tetragonal STO, O-site As (AsO) (6-fold site), 1/24 substitution by GGA-PBEsol => substitutional energy 8.67 eV
TaNbMoAl9 [Fmm2], Ge substituting for Al (next to 8 Al, 2 Nb and 2 Ta), 1 in 27 by HSE => substitutional energy 1.07 eV